DFT results

Q: What does r²SCAN give for monoclinic Ca2Ni2Zn3 (C2/m, no. 12)?
A: The highest phonon energy is 32 meV.